DFT results

FeLuNaO₃ (space group Cmcm, no. 63); r²SCAN+U shifted to the HSE06 gap; refractive index at long wavelengths: 1.88; electronic permittivity: 3.54; refractive index at 589 nm: 1.96; birefringence at long wavelengths: 0.096; birefringence at 589 nm: 0.077; onset of direct absorption at 1 per μm: 2.87 eV
beta-SnLi₂O₃; r²SCAN shifted to the HSE06 gap; refractive index at long wavelengths: 1.82; electronic permittivity: 3.30; refractive index at 589 nm: 1.84; birefringence at long wavelengths: 0.033; birefringence at 589 nm: 0.034; Abbe number: 45
MoTeSe (space group P-3m1); r²SCAN+rVV10 shifted to the HSE06 gap; refractive index at long wavelengths: 3.77; electronic permittivity: 14.2; refractive index at 589 nm: 4.72; birefringence at long wavelengths: 0.803; birefringence at 589 nm: 1.266; onset of direct absorption at 1 per μm: 1.63 eV
ordered Na₁.₅Li₀.₅Te (space group P-4m2, no. 115); r²SCAN+rVV10 shifted to the HSE06 gap; refractive index at long wavelengths: 2.06; electronic permittivity: 4.26; refractive index at 589 nm: 2.19; birefringence at long wavelengths: 0.000; birefringence at 589 nm: 0.000; Abbe number: 11
Mn₁₁FeP₁₂O₄₈ (space group Pm, no. 6); r²SCAN+U shifted to the HSE06 gap; refractive index at long wavelengths: 1.87; electronic permittivity: 3.50; refractive index at 589 nm: 1.94; birefringence at long wavelengths: 0.113; birefringence at 589 nm: 0.138; Abbe number: 13
SnAgSbSe₃ (space group P2₁/m, no. 11); r²SCAN+rVV10 shifted to the HSE06 gap; refractive index at long wavelengths: 4.12; electronic permittivity: 17.0; refractive index at 589 nm: 4.97; birefringence at long wavelengths: 0.780; birefringence at 589 nm: 1.706; onset of direct absorption at 1 per μm: 1.14 eV
BaNbB₂O₆ (space group R-3, no. 148); r²SCAN shifted to the HSE06 gap; refractive index at long wavelengths: 1.91; electronic permittivity: 3.63; refractive index at 589 nm: 2.36; birefringence at long wavelengths: 0.202; birefringence at 589 nm: 1.054; onset of direct absorption at 1 per μm: 1.99 eV
CdPbK₂Cl₆ (space group P4mm, no. 99); r²SCAN+rVV10 shifted to the HSE06 gap; refractive index at long wavelengths: 1.79; electronic permittivity: 3.20; refractive index at 589 nm: 1.84; birefringence at long wavelengths: 0.019; birefringence at 589 nm: 0.031; Abbe number: 19
Cr₂Mn₂Li₃O₈ (space group P-1, no. 2); r²SCAN+U shifted to the HSE06 gap; refractive index at long wavelengths: 2.13; electronic permittivity: 4.54; refractive index at 589 nm: 2.22; birefringence at long wavelengths: 0.129; birefringence at 589 nm: 0.153; onset of direct absorption at 1 per μm: 2.82 eV
C11H16O2 (space group P21); r²SCAN+rVV10 shifted to the HSE06 gap; refractive index at long wavelengths: 1.64; electronic permittivity: 2.69; refractive index at 589 nm: 1.66; birefringence at long wavelengths: 0.037; birefringence at 589 nm: 0.036; Abbe number: 47
AlLaBaSe₄ (space group P2₁/m, no. 11); r²SCAN+rVV10 shifted to the HSE06 gap; refractive index at long wavelengths: 2.43; electronic permittivity: 5.90; refractive index at 589 nm: 2.58; birefringence at long wavelengths: 0.049; birefringence at 589 nm: 0.046; onset of direct absorption at 1 per μm: 3.07 eV
AgLaSrS₃ (space group C2/m, no. 12); r²SCAN+rVV10 shifted to the HSE06 gap; refractive index at long wavelengths: 2.43; electronic permittivity: 5.90; refractive index at 589 nm: 2.62; birefringence at long wavelengths: 0.032; birefringence at 589 nm: 0.105; onset of direct absorption at 1 per μm: 2.39 eV
AuBiOSe (space group P2₁, no. 4); r²SCAN shifted to the HSE06 gap; refractive index at long wavelengths: 2.98; electronic permittivity: 8.87; refractive index at 589 nm: 3.50; birefringence at long wavelengths: 0.058; birefringence at 589 nm: 0.260; onset of direct absorption at 1 per μm: 1.99 eV
Sr3TeSe2 (space group P-3m1); r²SCAN+rVV10 shifted to the HSE06 gap; refractive index at long wavelengths: 2.24; electronic permittivity: 5.00; refractive index at 589 nm: 2.37; birefringence at long wavelengths: 0.003; birefringence at 589 nm: 0.000; onset of direct absorption at 1 per μm: 3.18 eV
Ce₂SrSe₂F₄ (space group I4/mmm, no. 139); r²SCAN shifted to the HSE06 gap; refractive index at long wavelengths: 2.13; electronic permittivity: 4.55; refractive index at 589 nm: 2.31; birefringence at long wavelengths: 0.181; birefringence at 589 nm: 0.430; onset of direct absorption at 1 per μm: 2.17 eV
CaLi₆I₈ (space group Fm-3m, no. 225); r²SCAN+rVV10 shifted to the HSE06 gap; refractive index at long wavelengths: 2.00; electronic permittivity: 3.98; refractive index at 589 nm: 2.05; Abbe number: 25; onset of direct absorption at 1 per μm: 5.23 eV; calculated onset above band gap: 0.06 eV